compound & space group & theory & result \\
\hline
ZrAgSb & Pnma & PBEsol & conventional cell volume 246.6 Å³; number of atoms in the cell 12; volume per atom 20.55 Å³ \\
NaCl-type strontium oxide & - & r2SCAN & conventional cell volume (Z = 4) 137.4 Å³; volume per atom 17.17 Å³ \\
Mo5WRe2 & P-4m2 & RPBE & conventional cell volume (8 atoms) 128.2 Å³ \\
Pb$_{2}$Nb$_{2}$O$_{3}$(SeO$_{3}$)$_{4}$ & C2/c & r2SCAN & conventional cell volume (92 atoms) 1450 Å³ \\
TaMo2Mn & Immm & HSE06 & conventional cell volume 119.2 Å³; number of formula units Z 2 \\
L12 ThRh$_{3}$ & - & revPBE & conventional cell volume (4 atoms) 71.28 Å³; volume per atom 17.82 Å³ \\
CoMoO3(SeO3)·H2O & P-1 & r2SCAN+U & conventional cell volume 271.4 Å³; number of formula units Z 2 \\
gallium phosphate & Pnma & LDA & conventional cell volume (Z = 4) 247.6 Å³ \\